Simulation summary

Y2Ga3Sn3 (Pmmm)
functional: r2SCAN meta-GGA
density of states at the Fermi level: 0.42 per eV per atom

As<sub>7</sub>Ni<sub>12</sub>Yb<sub>2</sub> (P-6, hexagonal)
functional: r2SCAN meta-GGA
density of states at the Fermi level: 0.78 per eV per atom

Fe13Ge3 (Pm-3m)
functional: r2SCAN meta-GGA
density of states at the Fermi level: 0.65 per eV per atom

Al<sub>3</sub>C<sub>5</sub>Hf<sub>3</sub> (P6<sub>3</sub>/mmc, hexagonal)
functional: r2SCAN meta-GGA
density of states at the Fermi level: 0.075 per eV per atom

CSe<sub>5</sub>Y<sub>6</sub> (C2/m, monoclinic)
functional: r2SCAN meta-GGA
density of states at the Fermi level: 0.40 per eV per atom

Ba<sub>2</sub>GeIrPt (P4/nmm, tetragonal)
functional: r2SCAN meta-GGA
density of states at the Fermi level: 0.29 per eV per atom

Ba<sub>2</sub>CaMnN<sub>4</sub> (Pbca, orthorhombic)
functional: r2SCAN meta-GGA
density of states at the Fermi level: 0.30 per eV per atom

La<sub>8</sub>PtRh<sub>2</sub>Ru (P2/m, monoclinic)
functional: r2SCAN meta-GGA
density of states at the Fermi level: 0.87 per eV per atom